Calculated properties

Ti2FeCo6Ge3 in Immm, orthorhombic
functional: DFT-r2SCAN
theoretical density: 8.33 g/cm3
energy above the lowest-energy combination of other phases: 12 meV atom⁻¹
cohesive energy of the solid: 4.89 eV per atom
density of states at the Fermi level: 0.21 per eV per atom